First-principles data

Crystal; Space group; Method; Result
tetragonal Hf2V2Rh; I4/mmm, No. 139; DFT-r2SCAN; "average atomic basin volume of hafnium from Bader analysis 15.5 Å³; average atomic basin volume of vanadium from Bader analysis 15.5 Å³; average atomic basin volume of rhodium from Bader analysis 21.9 Å³"
tetragonal TaVMn2; P4/mmm, No. 123; DFT-r2SCAN; "average atomic basin volume of tantalum from Bader analysis 14.1 Å³; average atomic basin volume of vanadium from Bader analysis 10.2 Å³; average atomic basin volume of manganese from Bader analysis 13.7 Å³"
hexagonal Ca7Au3; P63mc, No. 186; DFT-r2SCAN; "average atomic basin volume of calcium from Bader analysis 21.2 Å³; average atomic basin volume of gold from Bader analysis 54.6 Å³"
triclinic BaAgF6; P-1, No. 2; DFT-r2SCAN; "average atomic basin volume of silver from Bader analysis 11.0 Å³; average atomic basin volume of barium from Bader analysis 23.0 Å³; average atomic basin volume of fluorine from Bader analysis 13.6 Å³"
tetragonal Ti5SnSb2; I4/mcm, No. 140; DFT-r2SCAN; "average atomic basin volume of titanium from Bader analysis 13.0 Å³; average atomic basin volume of tin from Bader analysis 26.0 Å³; average atomic basin volume of antimony from Bader analysis 29.1 Å³"
KNi2Se3; R-3m; DFT-r2SCAN; "average atomic basin volume of potassium from Bader analysis 22.4 Å³; average atomic basin volume of nickel from Bader analysis 13.4 Å³; average atomic basin volume of selenium from Bader analysis 29.5 Å³"
CaAu3Si2; C2/m; DFT-r2SCAN; "average atomic basin volume of calcium from Bader analysis 13.6 Å³; average atomic basin volume of gold from Bader analysis 23.9 Å³; average atomic basin volume of silicon from Bader analysis 15.3 Å³"
monoclinic Eu2(CN2)Cl2; C2/m, No. 12; DFT-r2SCAN; "average atomic basin volume of europium from Bader analysis 20.0 Å³; average atomic basin volume of carbon from Bader analysis 6.5 Å³; average atomic basin volume of nitrogen from Bader analysis 17.3 Å³; average atomic basin volume of chlorine from Bader analysis 30.9 Å³"
cubic Ba2AgBi; Fm-3m, No. 225; r2SCAN+rVV10; "average atomic basin volume of barium from Bader analysis 29.6 Å³; average atomic basin volume of silver from Bader analysis 36.6 Å³; average atomic basin volume of bismuth from Bader analysis 49.4 Å³"
Ba2IrGa7; P-4m2; DFT-r2SCAN; "average atomic basin volume of barium from Bader analysis 25.4 Å³; average atomic basin volume of iridium from Bader analysis 25.7 Å³; average atomic basin volume of gallium from Bader analysis 20.2 Å³"
monoclinic PdN2F3; C2/m, No. 12; r2SCAN+rVV10; "average atomic basin volume of palladium from Bader analysis 12.1 Å³; average atomic basin volume of nitrogen from Bader analysis 14.1 Å³; average atomic basin volume of fluorine from Bader analysis 14.9 Å³"
orthorhombic V12GaSn3; Pmmm, No. 47; DFT-r2SCAN; "average atomic basin volume of vanadium from Bader analysis 13.1 Å³; average atomic basin volume of gallium from Bader analysis 18.6 Å³; average atomic basin volume of tin from Bader analysis 22.9 Å³"